DFT results

[HSE06] AlFeCoS4 (space group P4122): calculated band gap = 2.09 eV
[r2SCAN] Cr2MoSi6 (space group C222) (remark: without LO-TO splitting): top optical phonon = 481 cm-1
[r2SCAN+rVV10] amorphous Si0.16B0.08C0.46N0.3 (density 2.898 g/cm³) (remark: a learned potential made the glass; the alloy has partly unmixed): pressure = 7.2 GPa
[r2SCAN+rVV10 shifted to the HSE06 gap] VSrRbS4 (space group P21/m): refractive index at long wavelengths = 2.29, electronic permittivity = 5.26, refractive index at 589 nm = 2.53, birefringence at long wavelengths = 0.086, birefringence at 589 nm = 0.153, onset of direct absorption at 1 per μm = 2.72 eV
[r2SCAN+U] V2TiO6 (space group C2/m): nearest neighbours (V–O) = 1.68 Å, nearest neighbours (Ti–O) = 1.95 Å
[r2SCAN+rVV10 with HSE06 band edges] BaO(100) with a ThRh3(100) overlayer (remark: this method failed a lab check: a barrier's change between two metals on one substrate): electron barrier = 0.108 eV, hole barrier = 3.12 eV
[r2SCAN] PdK3H5 (space group P4/mbm): electrons per atom (filled shells, K 3p) = 6.0, band centre from the valence band top (filled shells, K 3p) = -13.00 eV, electrons per atom (filled shells, Pd 4d) = 9.3, band centre from the valence band top (filled shells, Pd 4d) = -1.54 eV, electrons per atom (filled shells, H 1s) = 1.4, band centre from the valence band top (filled shells, H 1s) = -1.73 eV
[PBEsol+SOC] YSb2 (space group P4/nmm): density of states within about 0.4 eV of the Fermi level = 0.563 states/eV per atom